With r²SCAN, we obtain for Ca2AgCd3As4 (space group P-3m1) a magnetic moment of 0.00 μB/formula unit.
Calculations on MnTe (space group P4/nmm) with LDA (remark: not the ground state) yield a net magnetic moment of 1.55 μB/formula unit.
Calculations on MgGaGe (space group P4/nmm) with PBE yield a net magnetic moment of 0.00 μB per formula unit.
Calculations on Be2PbSnP4 (space group I-4) with r²SCAN yield a magnetic moment per formula unit of 0.00 μB.